First-principles data

With r2SCAN shifted to the HSE06 gap, we obtain for Pb2EuAl3O8 (Pn-3m) a direct-transition absorption coefficient α(589 nm) of 0.00 per μm and a theoretical maximum power conversion efficiency of a 0.5 μm thick solar cell from direct absorption of 6.4 %. Calculations on ZrPtPb (F-43m) with r2SCAN shifted to the HSE06 gap yield a direct-transition absorption coefficient α(589 nm) of 3.2 per μm and a theoretical maximum power conversion efficiency of a 0.5 μm thick solar cell from direct absorption of 9.6 %. With r2SCAN shifted to the HSE06 gap, we obtain for K2LaAtO6 (Fm-3m) a direct-transition absorption coefficient α(589 nm) of 0.00 per μm and a theoretical maximum power conversion efficiency of a 0.5 μm thick solar cell from direct absorption of 1.8 %. Calculations on Pr3Au3Sb4 (I-43d) with r2SCAN+rVV10 shifted to the HSE06 gap yield a direct-transition absorption coefficient α(589 nm) of 73 per μm and a theoretical maximum power conversion efficiency of a 0.5 μm thick solar cell from direct absorption of 22.0 %. With r2SCAN+U shifted to the HSE06 gap, we obtain for spinel manganous ferrite a direct-transition absorption coefficient α(589 nm) of 0.51 per μm and a theoretical maximum power conversion efficiency of a 0.5 μm thick solar cell from direct absorption of 17.0 %. With r2SCAN shifted to the HSE06 gap, we obtain for platinum disulphide (Fd-3m) a direct-transition absorption coefficient α(589 nm) of 0.00 per μm and a theoretical maximum power conversion efficiency of a 0.5 μm thick solar cell from direct absorption of 17.5 %. Calculations on LiAgTe (F-43m) with r2SCAN shifted to the HSE06 gap yield a direct-transition absorption coefficient α(589 nm) of 7.7 per μm and a theoretical maximum power conversion efficiency of a 0.5 μm thick solar cell from direct absorption of 31.0 %. With r2SCAN shifted to the HSE06 gap, we obtain for LiPb(CO3)2 (R-3) a direct-transition absorption coefficient α(589 nm) of 31 per μm. With r2SCAN shifted to the HSE06 gap+SOC, we obtain for SrCaAuBi (F-43m) a direct-transition absorption coefficient α(589 nm) of 71 per μm and a theoretical maximum power conversion efficiency of a 0.5 μm thick solar cell from direct absorption of 0.3 %. Calculations on Cs4PbGe3Cl12 (Im-3m) with r2SCAN shifted to the HSE06 gap+SOC yield a direct-transition absorption coefficient α(589 nm) of 5.2 per μm and a theoretical maximum power conversion efficiency of a 0.5 μm thick solar cell from direct absorption of 27.9 %.